{"formula": "UPtGa5", "sg": "P4/mmm", "xc": "PBEsol", "remark": "doubtful; other calculations of this phase find no net moment", "magnetic moment [μB per formula unit]": 0.69}
{"formula": "Fe2O6TiV", "sg": "P1, triclinic", "xc": "r²SCAN+U", "magnetic moment [μB per formula unit]": 0.00}
{"formula": "Cu2La2Tl", "sg": "P4/mbm, tetragonal", "xc": "r²SCAN", "magnetic moment [μB per formula unit]": 0.00}
{"formula": "Sb2TiAlO6", "sg": "Pmm2", "xc": "r²SCAN", "remark": "another spin order may be lower", "magnetic moment [μB per formula unit]": 0.79}
{"formula": "Al3Fe2Ir", "sg": "P4/mmm, tetragonal", "xc": "LAK", "remark": "other calculations of this phase find no net moment", "magnetic moment [μB per formula unit]": 3.97}
{"formula": "AlGaTi6", "sg": "Fm-3m, cubic", "xc": "r²SCAN", "magnetic moment [μB per formula unit]": 0.00}
{"formula": "Co3Cu3Sn2", "sg": "Pm", "xc": "BEEF-vdW", "remark": "another spin order may be lower", "magnetic moment [μB per formula unit]": 0.69}
{"formula": "Ta5V", "sg": "Cmmm, orthorhombic", "xc": "r²SCAN", "magnetic moment [μB per formula unit]": 0.00}
{"formula": "Fe8Ga", "sg": "I4/mmm, tetragonal", "xc": "BEEF-vdW", "magnetic moment [μB per formula unit]": 19.03}
{"formula": "AcLuO6W", "sg": "P-31c, trigonal", "xc": "r²SCAN", "magnetic moment [μB per formula unit]": 0.00}
{"formula": "CrNaSSe", "sg": "R3m, rhombohedral", "xc": "PBE", "magnetic moment [μB per formula unit]": 3.0}
{"formula": "BaSiO3", "sg": "Pnma", "xc": "r²SCAN", "magnetic moment [μB per formula unit]": 0.00}
{"formula": "Ti3Co5", "sg": "Im-3m", "xc": "r²SCAN", "magnetic moment [μB per formula unit]": 5.0}
{"formula": "tetragonal AgTe2Tm", "xc": "r²SCAN", "remark": "4f moments left out", "magnetic moment [μB per formula unit]": 0.00}
{"formula": "NaYbP2S6", "sg": "P-1", "xc": "HSE06", "magnetic moment [μB per formula unit]": 1.0}
{"formula": "HfRh6Si4", "sg": "P-6m2, hexagonal", "xc": "r²SCAN", "magnetic moment [μB per formula unit]": 0.00}
{"formula": "Hf2InMo", "sg": "Fm-3m, cubic", "xc": "r²SCAN", "magnetic moment [μB per formula unit]": 0.00}
{"formula": "CrFeO9PRbTlV", "sg": "Pnma, orthorhombic", "xc": "r²SCAN+U", "remark": "the magnetic order is undecided", "magnetic moment [μB per formula unit]": 2.00}
{"formula": "Ag7Ba16NaO32Sc8", "sg": "I4/mmm, tetragonal", "xc": "r²SCAN", "magnetic moment [μB per formula unit]": 0.00}
{"formula": "La4AuIn3", "sg": "P4/mmm", "xc": "r²SCAN", "magnetic moment [μB per formula unit]": 0.2}
{"formula": "Ga3Mg3NaTe8", "sg": "P-4, tetragonal", "xc": "r²SCAN", "magnetic moment [μB per formula unit]": 0.00}
{"formula": "EuTl3", "sg": "P63/mmc", "xc": "r²SCAN", "magnetic moment [μB per formula unit]": 0.00}
{"formula": "HfMn2Zn3", "sg": "P4/mmm, tetragonal", "xc": "AM05", "magnetic moment [μB per formula unit]": 0.00}
{"formula": "CuGaZr", "sg": "P6_3/mmc, hexagonal", "xc": "r²SCAN", "magnetic moment [μB per formula unit]": 0.00}